First-principles data

crystal & space group & method & remark & result \\
\hline
Cu$_2$AlBO$_4$ & I-4 & r²SCAN & - & volume of the unit cell 150.6 Å³; number of atoms in the cell 16 \\
Ta$_3$Nb$_5$Pt$_2$ & Amm2 & HSE06 & - & conventional cell volume 346.3 Å³; number of formula units Z 2 \\
Pt$_2$PdAu$_3$ & P-3m1 & r²SCAN & - & unit-cell volume (12 atoms) 194.9 Å³ \\
Ag$_3$In$_5$Sn$_3$Sb & Amm2 & PET-OMat-S (machine-learned potential) & doubtful: it relaxed to a cell whose proportions differ from the given one's by over 8% & unit cell volume 657.4 Å³; number of atoms in the cell 24; volume per atom 27.39 Å³ \\
Ca$_2$TiPbO$_6$ & Amm2 & r²SCAN & - & cell volume V (Z = 2) 274.9 Å³ \\
divanadium pentoxide & P4/n & HSE06 & - & conventional cell volume 195.6 Å³; number of formula units Z 2 \\
YInGeMoS$_8$ & I-4m2 & GGA-PBEsol & - & unit cell volume 572.1 Å³; number of atoms in the cell 24; volume per atom 23.84 Å³ \\
LuYNi & Pnma & r²SCAN & - & unit cell volume (12 atoms) 268.9 Å³; volume per atom 22.41 Å³ \\